DFT results

1. Fe3CoNi12 [P4/mmm]: MEAM (force field) elastic constant C44 112.5 GPa, Poisson's ratio (Hill average) 0.286, longitudinal speed of sound in a polycrystal 6.001 km/s, transverse speed of sound in a polycrystal 3.284 km/s, elastic Debye temperature 487.8 K
2. NiAgCu3 [R3m]: MACE-MPA-0 (machine-learned potential) elastic constant C44 39.72 GPa, Poisson's ratio (Hill average) 0.338, longitudinal speed of sound in a polycrystal 4.568 km/s, transverse speed of sound in a polycrystal 2.259 km/s, elastic Debye temperature 319.9 K